* Ba2 C6 Mg1 N6 O6 in R3̄, element: C: r2SCAN-L change of ¹³C's mean shielding with volume -0.23 ppm per %, largest span of ¹³C's shielding 116 ppm